{"formula": "Ba₂BO₃Br", "sg": "P321", "xc": "vdW-DF3-opt2", "conventional cell volume [Å³]": 172.3, "number of formula units Z": 1, "volume per atom [Å³]": 24.61}
{"formula": "AuSi₄Sb₂", "sg": "C2/m", "xc": "GGA-PBEsol", "conventional cell volume (Z = 2) [Å³]": 296.1, "volume per atom [Å³]": 21.15}
{"formula": "Ba₃V₂O₈", "sg": "R3̄m", "xc": "OFR2", "unit cell volume (hexagonal axes, 39 atoms) [Å³]": 603.9}
{"formula": "γ-Sn₃N₄", "xc": "optB88-vdW", "volume of the conventional unit cell [Å³]": 759.4, "number of formula units Z": 8}
{"formula": "K2BrI", "sg": "P4/mmm", "xc": "PET-OMAD-S+D3(BJ) (machine-learned potential)", "cell volume V (4 atoms) [Å³]": 126.4}
{"formula": "brownmillerite Ca₂MnGaO₅", "sg": "Ima2", "xc": "r²SCAN", "conventional cell volume (36 atoms) [Å³]": 439.2}
{"formula": "In2AlBN4", "sg": "I-4", "xc": "PET-OMat-S (machine-learned potential)", "conventional cell volume (Z = 2) [Å³]": 182.7}
{"formula": "PbMoSe₃Te", "sg": "Pm", "xc": "rev-vdW-DF2", "volume of the unit cell (6 atoms) [Å³]": 154.5}
{"formula": "PbSiAs₂", "sg": "I4̄2d", "xc": "PET-MAD-S 1.6 (machine-learned potential)", "cell volume V [Å³]": 407.8, "number of formula units Z": 4}
{"formula": "InGaPAs", "sg": "R3m", "xc": "GGA-PBEsol", "unit-cell volume (hexagonal axes) [Å³]": 288.6, "number of formula units Z": 3, "volume per atom [Å³]": 24.05}
{"formula": "NaBiSSe", "sg": "I4₁md", "xc": "PET-OMAD-S+D3(BJ) (machine-learned potential)", "unit-cell volume [Å³]": 371.0, "number of atoms in the cell": 16}
{"formula": "Cd₃SeTe₂", "sg": "C222", "xc": "r²SCAN", "volume of the unit cell [Å³]": 353.8, "number of atoms in the cell": 12}
{"formula": "YGe₂", "sg": "P6/mmm", "xc": "DFT-LDA", "unit cell volume [Å³]": 61.11, "number of formula units Z": 1}
{"formula": "Na₁₃Zn₄As₃", "sg": "P6̄m2", "xc": "GGA-PBE", "unit cell volume (Z = 1) [Å³]": 564.4}
{"formula": "TiMoCo₄", "sg": "F4̄3m", "xc": "EAM (force field)", "cell volume V (Z = 4) [Å³]": 313.9, "volume per atom [Å³]": 13.08}
{"formula": "MgLa₂MoO₆", "sg": "R3̄", "xc": "GGA-PBEsol", "unit cell volume (hexagonal axes, 30 atoms) [Å³]": 369.5, "volume per atom [Å³]": 12.32}
{"formula": "CoPd₄Ni₂Au", "sg": "P4mm", "xc": "EAM (force field)", "unit cell volume [Å³]": 110.8, "number of atoms in the cell": 8, "volume per atom [Å³]": 13.85}
{"formula": "MoAu₈", "sg": "I4/mmm", "xc": "r²SCAN", "unit cell volume [Å³]": 317.3, "number of atoms in the cell": 18, "volume per atom [Å³]": 17.63}
{"formula": "CdZn₂SeTe₂", "sg": "P3m1", "xc": "GGA-PBEsol", "unit cell volume (Z = 1) [Å³]": 167.3}
{"formula": "CoPt₄Cu₅", "sg": "P1̄", "xc": "MACE-MPA-0 (machine-learned potential)", "unit cell volume [Å³]": 134.6, "number of atoms in the cell": 10}
{"formula": "PdSe", "sg": "R3m", "xc": "PET-MAD-S 1.6 (machine-learned potential)", "volume of the conventional unit cell (hexagonal axes, 18 atoms) [Å³]": 350.4, "volume per atom [Å³]": 19.46}
{"formula": "CuIn2Al3O8", "sg": "Cm", "xc": "GGA-PBE", "volume of the conventional unit cell (Z = 2) [Å³]": 319.5}
{"formula": "Sr4ZnIn3", "sg": "P4/mmm", "xc": "GGA-PBEsol", "cell volume (8 atoms) [Å³]": 249.1}
{"formula": "Zr2Ge3", "sg": "Pmmn", "xc": "r²SCAN", "cell volume V (10 atoms) [Å³]": 185.1, "volume per atom [Å³]": 18.51}